First-principles data

orthorhombic Gd3Mg2Au3In in Amm2
functional: r²SCAN
5d orbital population per Gd atom (occupied states): 2.3
centre of gravity of the occupied Gd 5d states with respect to the Fermi energy: -2.20 eV
4f orbital population per Gd atom (occupied states): 7.0
centre of gravity of the occupied Gd 4f states with respect to the Fermi energy: -5.70 eV
5d orbital population per Au atom (occupied states): 9.6
centre of gravity of the occupied Au 5d states with respect to the Fermi energy: -5.10 eV

cubic Cs4SiTe4 in P-43m
functional: r2SCAN+rVV10
bulk elastic modulus: 13 GPa

hexagonal Sc3CoIn in P6_3/mmc, (10-10) face, 17.7-Å-thick slab
functional: PBEsol
density of states N(E) averaged over approximately E_F ± 0.2 eV: 0.868 states/eV per atom

LiCu2Si in Fm-3m, (100) surface, ending in half a plane of Cu over LiSi
functional: r²SCAN
specific surface energy: 1.5 J m⁻²

triclinic In17Mo3SbO36 in P1
functional: HSE06
theoretical bandgap energy: 2.0 eV

tetragonal La5GaSe8 in I-4, conduction electrons
functional: HSE06 + spin-orbit coupling
thermoelectric power (TEP) at 600 K with doping of 1e+18 per cubic centimetre: -538 μV K⁻¹
thermoelectric power (TEP) at 600 K with doping of 1e+19 per cubic centimetre: -343 μV K⁻¹
thermoelectric power (TEP) at 600 K with doping of 1e+20 per cubic centimetre: -174 μV K⁻¹
thermoelectric power (TEP) at 600 K with doping of 1e+21 per cubic centimetre: -106 μV K⁻¹

rhombohedral MnPd3O8 in R-3m
functional: r²SCAN
largest spin magnetic moment in an atom-centered sphere: 2.53 Bohr magnetons

monoclinic CsCu2AtCl2 in P2_1/m
functional: r2SCAN+rVV10 shifted to the HSE06 gap
long-wavelength index of refraction: 2.01
high-frequency dielectric constant: 4.03
refractive index at a wavelength of 589 nm: 2.08
optical anisotropy Δn in the long-wavelength limit: 0.106
optical birefringence at 589 nm: 0.142
V_d: 18

BaCa2Zn4 in Immm
functional: r²SCAN
nearest-neighbour spacing d(Zn–Zn): 2.56 angstrom
nearest-neighbour bond length d(Ca–Zn): 3.14 angstrom
nearest-neighbour bond length d(Ba–Zn): 3.45 angstrom

In2Te2Se in I41md
functional: HSE06 + spin-orbit coupling
intrinsic carrier concentration at 900 K: 1.2e+15 per cm³

trigonal Zr4Sn2CN in P-3m1
functional: HSE06
volume per atom: 17 Å³ per atom

orthorhombic Sc2ZrSe4 in Cmmm
functional: HSE06
remark: doubtful: it includes the strain energy of another functional's geometry
formation energy per atom: -1.8 eV per atom

trigonal CsV(SO4)2 in P-3
functional: r2SCAN+U and HSE06
vibrational frequency with the highest IR intensity: 1025 cm^-1
I_IR of the strongest band: 5621 km/mol
infrared intensity sum: 9932 km/mol
highest infrared-active longitudinal optical mode frequency: 1273 cm^-1

cubic LaMn3Cr4O12 in Im-3
functional: r2SCAN + spin-orbit coupling
manganese orbital moment m_orb for S ∥ a: -0.008 Bohr magnetons
chromium orbital moment m_orb for S ∥ a: -0.024 Bohr magnetons

sulvanite-type copper tantalum sulfide, Cu_Ta, optimal growth conditions for forming the defect
functional: r2SCAN with HSE06 band edges
formation energy in the -2 charge state with the Fermi level at the valence band maximum: 5.00 eV
formation energy in the -3 charge state with the Fermi level at the valence band maximum: 8.12 eV

SnPb3Se3Te in R3m
functional: MACE-MPA-0 (machine-learned potential)
volume per atom: 34 Å³ per atom